Pt$_3$Ga$_7$ in Im-3m by PBE => conventional cell volume 704.7 Å³, number of atoms in the cell 40
HfNbIr$_6$ in Fm-3m by PBEsol => conventional cell volume 474.8 Å³, number of atoms in the cell 32
Zn$_3$MnO$_4$ in Pmn2$_1$ by r2SCAN+U => conventional cell volume (Z = 2) 195.5 Å³
Ho$_4$AsS$_3$ in Pm-3m by r2SCAN => conventional cell volume 171.1 Å³, number of atoms in the cell 8